| crystal | space group | theory | resistivity times mean free path along worst axis [×10⁻¹⁶ Ω m²] | spin polarisation of current [%] |
|---|---|---|---|---|
| Nd₅Co₂₁B₄ | #191 | r²SCAN | 26.1 | 53 |